According to DFT-r2SCAN, orthorhombic Pd5Pt6Bi (space group No. 71) has a states at Fermi level with spin-orbit coupling of 1.27 per eV per atom. According to DFT-r2SCAN, tetragonal VIrPtZn (space group No. 99) has a states at Fermi level with spin-orbit coupling of 0.36 per eV per atom and a cohesive energy with spin-orbit coupling of 4.97 eV/atom. At the DFT-r2SCAN level, hexagonal NbIrGa (space group No. 187) shows a states at Fermi level with spin-orbit coupling of 0.38 per eV per atom. According to DFT-r2SCAN, orthorhombic Ti6BiSb (space group No. 38) has a states at Fermi level with spin-orbit coupling of 0.66 per eV per atom. According to DFT-r2SCAN, triclinic AgIrO4 (space group No. 2) has a states at Fermi level with spin-orbit coupling of 0.32 per eV per atom.